| crystal | symmetry | theory | DOS at the Fermi level [per eV per atom] |
|---|---|---|---|
| La$_2$RhAgAu | P2$_1$/m | r²SCAN | 0.73 |